DFT results

* Ga2InScO6 (R3, no. 146): SevenNet-l3i5 (machine-learned potential) unit-cell volume (hexagonal axes, 30 atoms) 338.4 Å³, volume per atom 11.28 Å³
* ordered TlTa0.5Nb0.5Se2 (P-6m2, no. 187): r2SCAN meta-GGA cell volume V (8 atoms) 185.9 Å³, volume per atom 23.24 Å³
* Zn2PtSc2 (Cmmm, no. 65): r2SCAN meta-GGA cell volume 171.0 Å³, number of formula units Z 2, volume per atom 17.10 Å³
* Sr2ZrTiO6 (P4mm): DFT (PBE) volume of the unit cell 135.2 Å³, number of atoms in the cell 10
* barium magnesium niobate (P-3m1, no. 164): B3LYP unit cell volume (Z = 1) 210.6 Å³
* Cu2MgCa6 (Immm, no. 71): r2SCAN meta-GGA volume of the unit cell 1122 Å³, number of formula units Z 4, volume per atom 31.18 Å³
* Ba8As4OH2 (I4/mmm, no. 139): SevenNet-0 (machine-learned potential) unit-cell volume (30 atoms) 960.1 Å³
* RuAl2N3 (Pmmn): DFT (PBEsol) unit-cell volume (12 atoms) 105.5 Å³, volume per atom 8.794 Å³
* BaAg3Cd2 (P6/mmm): r2SCAN meta-GGA conventional cell volume 144.7 Å³, number of atoms in the cell 6
* delta-plutonium: r2SCAN meta-GGA unit cell volume 95.24 Å³, number of atoms in the cell 4
* RuLiF6 (R-3, no. 148): HSE06 hybrid DFT unit-cell volume (hexagonal axes) 330.2 Å³, number of formula units Z 3
* La3Pt3InSn2 (Amm2): DFT (PBEsol) unit-cell volume (18 atoms) 415.9 Å³, volume per atom 23.10 Å³
* ZrSe2I2 (P-1, no. 2): HSE06+D3 unit cell volume (Z = 2) 331.7 Å³
* Pb3S2Se (P-3m1, no. 164): DFT (PBEsol) cell volume 159.3 Å³, number of atoms in the cell 6
* TaZr2 (P3m1, no. 156): EAM (force field) conventional cell volume (12 atoms) 254.0 Å³
* La3MgO (Pm-3m): r²SCAN+rVV10 unit cell volume (5 atoms) 132.6 Å³, volume per atom 26.52 Å³
* ordered W0.5Mo0.5Se2 (Pmmn, no. 59): PET-OMat-S+D3(BJ) (machine-learned potential) cell volume V (12 atoms) 238.6 Å³, volume per atom 19.88 Å³
* ordered Hf0.5Zr0.5Se2 (I-4m2, no. 119): DFT (PBEsol) volume of the unit cell (12 atoms) 304.9 Å³, volume per atom 25.41 Å³
* C12H13ClN2OS (P-1, no. 2): r²SCAN+rVV10 unit cell volume (Z = 2) 591.6 Å³
* fluorite-type SrCl2 (Fm-3m): PET-OMAD-S+D3(BJ) (machine-learned potential) cell volume (12 atoms) 318.0 Å³
* Ba4O3 (P-43m, no. 215): DFT-LDA cell volume 206.9 Å³, number of atoms in the cell 7, volume per atom 29.55 Å³
* tin dioxide (C2/m, no. 12): HSE06 hybrid DFT cell volume 334.3 Å³, number of formula units Z 8
* WRbO3 (Pm-3m, no. 221): DFT-LDA unit cell volume 61.04 Å³, number of formula units Z 1
* eta-AuSn4 (Ccce): r²SCAN+SOC unit cell volume (Z = 4) 508.0 Å³